Computed values

cubic Ni2SiO4 (No. 227), (100) slab / r2SCAN+U / adsorption energy of NH3 on a metal or metalloid ion: -1.45 eV